First-principles data

DFT (r2SCAN) gives triclinic Cu$_{3}$ZnV$_{4}$O$_{14}$ (space group P1) a magnetic polarization J of 0.040 T.
r2SCAN+U+rVV10 gives orthorhombic Ag$_{3}$MoCl$_{8}$ (space group C222) a magnetic polarization J of 0.069 T and a Fermi-level spin polarization of 41 %.
r2SCAN+U+rVV10 gives monoclinic Ag$_{3}$Mn$_{2}$Br$_{8}$ (space group C2/m) a magnetic polarization J of 0.29 T and a Fermi-level spin polarization of 98 %.
DFT (r2SCAN) gives rhombohedral Mn$_{2}$Co$_{4}$GaSn (space group R$\bar{3}$m) a magnetic polarization J of 1.15 T and a Fermi-level spin polarization of 13 %.